Simulation summary

HSE06 predicts that Ba₈Y₃Pt₄O₁₈ (Pm3̄m) has a theoretical energy gap for one spin direction of 1.73 eV.